Calculations on AuSn(10-11) grown on KCl(100) with r2SCAN+rVV10 (remark: this method failed a lab check: work of separation) yield an ideal work of separation (W_sep) of 0.339 J/m^2. With r2SCAN+rVV10, we obtain for CuZn(110)/corundum-type Al2O3(01−12) (remark: this method failed a lab check: a work of adhesion's change between two substrates) a separation work of 0.990 J/m^2, a work of adhesion (capped at twice the metal surface energy) of 0.985 J/m^2 and an angle of contact of 113 °. Calculations on Rh(001) on ZnF2(110) (rutile structure) with r2SCAN+rVV10 (remark: this method failed a lab check: a work of adhesion's change between two substrates) yield a separation work of 0.94 J/m^2, a work of adhesion (capped at twice the metal surface energy) of 0.94 J/m^2 and an angle of contact of 134 °. Calculations on MoP(0001) grown on PtTe(0001) with r2SCAN+rVV10 yield an ideal work of separation (W_sep) of 2.44 J/m^2, a smallest cross-interface atomic separation of 2.61 Å and an interfacial contact potential of -0.60 eV. With r2SCAN+rVV10, we obtain for Al(111) grown on SrBi2O4(100) (remark: this method failed a lab check: work of separation) an ideal work of separation (W_sep) of 0.50 J/m^2. Calculations on AlAs(110) grown on LiC(101) with r2SCAN+rVV10 yield an ideal work of separation (W_sep) of 0.797 J/m^2, a smallest cross-interface atomic separation of 1.98 Å and an interfacial dipole energy of 1.44 eV. Calculations on I222 Ag2BaSnS4(001) on I-42m Zr3GeO8(001) with r2SCAN+rVV10 yield an ideal work of separation (W_sep) of 0.70 J/m^2, a smallest cross-interface atomic separation of 2.30 Å and an interfacial dipole energy of -0.19 eV. With r2SCAN+rVV10, we obtain for Ra(110) grown on Ti2GaN(0001) an ideal work of separation (W_sep) of 1.80 J/m^2, a smallest cross-interface atomic separation of 3.18 Å and an interfacial contact potential of -2.49 eV.